Calculated properties

Formula  Space group  Method  Result
anti-Ruddlesden-Popper Ca4P2O(001) covered by cubic SiC2N4(100)  -  r2SCAN+rVV10 with HSE06 band edges  valence offset (film less substrate) -1.80 eV; conduction offset (film less substrate) 1.73 eV
Ba2 Ca3  Cmce, orthorhombic  r2SCAN meta-GGA  states at the Fermi level 0.69 per eV per atom